Calculated properties

With rev-vdW-DF2, we obtain for LiGa3As2Se2 (P-4m2) a cell volume of 186.8 Å³ and a number of formula units Z of 1.
Calculations on Ti10O19 (C2/m) with DFT (r2SCAN) yield a cell volume of 653.7 Å³, a number of atoms in the cell of 58 and a volume per atom of 11.27 Å³.
Calculations on Ag2BiGaSe4 (I-4) with DFT (r2SCAN) yield a cell volume of 452.9 Å³ and a number of atoms in the cell of 16.
With PET-OMAD-S (machine-learned potential), we obtain for Sr₂TiSnO₆ (I4/m, tetragonal) a cell volume (Z = 2) of 249.4 Å³.
Calculations on Ag₅Se (P-62m, hexagonal) with DFT (r2SCAN) yield a cell volume of 108.4 Å³ and a number of atoms in the cell of 6.
Calculations on Ni (nickel) with PET-OMat-S (machine-learned potential) yield a cell volume of 43.06 Å³, a number of atoms in the cell of 4 and a volume per atom of 10.76 Å³.
With MACE-MPA-0 (machine-learned potential), we obtain for Cs₄Pd₂Te₃Se (Pm, monoclinic) a cell volume (10 atoms) of 381.4 Å³.
Calculations on PtCu₂Al₂ (P3m1, trigonal) with DFT (r2SCAN) yield a cell volume of 73.30 Å³ and a number of formula units Z of 1.
With DFT (PBEsol), we obtain for HfTi5N6 (P-6m2) a cell volume of 116.5 Å³, a number of formula units Z of 1 and a volume per atom of 9.708 Å³.
Calculations on C₈H₆Br₂O (P2₁2₁2₁, orthorhombic) with r²SCAN+rVV10 yield a cell volume (Z = 4) of 821.4 Å³.
Calculations on rocksalt sodium hydride with HSE06+D3 yield a cell volume of 100.9 Å³ and a number of formula units Z of 4.
Calculations on KBiHf₂O₆ (R3, rhombohedral) with DFT (PBEsol) yield a cell volume (hexagonal axes) of 412.2 Å³ and a number of formula units Z of 3.
With r²SCAN+rVV10, we obtain for Hf₅SiBi₃ (P6₃/mcm, hexagonal) a cell volume (Z = 2) of 382.0 Å³.
Calculations on WNi₅Al₄ (P4/mmm, tetragonal) with DFT (PBEsol) yield a cell volume of 119.2 Å³ and a number of atoms in the cell of 10.
With DFT-LDA, we obtain for RbCaSbI₆ (P312, trigonal) (remark: doubtful: it relaxed to a cell whose proportions differ from the given one's by over 8%) a cell volume of 385.6 Å³ and a number of atoms in the cell of 9.
Calculations on LaMg₆Sn₂ (P-3m1, trigonal) with DFT (r2SCAN) yield a cell volume of 220.9 Å³ and a number of atoms in the cell of 9.
With r²SCAN+rVV10, we obtain for EuCuScS₃ (Cmcm, orthorhombic) a cell volume (24 atoms) of 460.3 Å³.
With DFT (r2SCAN), we obtain for ZnGeO₂ (Pc, monoclinic) a cell volume of 116.3 Å³, a number of formula units Z of 2 and a volume per atom of 14.54 Å³.
Calculations on PdNiGe (P4/nmm, tetragonal) with PET-OMat-S (machine-learned potential) yield a cell volume of 83.00 Å³ and a number of atoms in the cell of 6.
Calculations on Nb₂Te (P4/nmm, tetragonal) with r²SCAN+D3(BJ)-ATM yield a cell volume (Z = 2) of 129.8 Å³ and a volume per atom of 21.63 Å³.
With DFT (r2SCAN), we obtain for RuCuCo (Pmm2) a cell volume (6 atoms) of 73.84 Å³.
With SevenNet-0 (machine-learned potential), we obtain for In₂Ga₃AlP₆ (P3m1, trigonal) a cell volume of 271.1 Å³ and a number of formula units Z of 1.
Calculations on Ca₂Pd₃AgSb₄ (P-4m2, tetragonal) with DFT (r2SCAN) yield a cell volume (Z = 1) of 231.0 Å³.
With r²SCAN+D3(BJ), we obtain for C₁₈H₁₆N₄O₂ (P-1, triclinic) a cell volume of 356.2 Å³ and a number of atoms in the cell of 40.
Calculations on Pb₂TiZrO₆ (Pmm2, orthorhombic) with DFT (PBE) yield a cell volume of 144.2 Å³ and a number of formula units Z of 1.
With MACE-MPA-0+D3(BJ) (machine-learned potential), we obtain for TiGeO4 (P-421m) a cell volume of 119.6 Å³ and a number of atoms in the cell of 12.
Calculations on 7M weberite calcium pyrotantalate with PBE0 yield a cell volume of 3976 Å³ and a number of atoms in the cell of 308.
Calculations on In₃Ga₃Al₂Sb₈ (R3m, rhombohedral) with DFT (PBEsol) yield a cell volume (hexagonal axes) of 1486 Å³ and a number of atoms in the cell of 48.
Calculations on YAgSSe (P21) with DFT (r2SCAN) yield a cell volume (Z = 2) of 185.7 Å³ and a volume per atom of 23.21 Å³.
Calculations on Sc3Co2Si4 (C2/m) with DFT (r2SCAN) yield a cell volume (18 atoms) of 275.1 Å³ and a volume per atom of 15.28 Å³.
Calculations on Li2SnGeO4 (Cm) with DFT (r2SCAN) yield a cell volume of 194.4 Å³ and a number of formula units Z of 2.
With DFT (r2SCAN), we obtain for GdTcRhSi2 (I-4m2) a cell volume of 169.7 Å³ and a number of atoms in the cell of 10.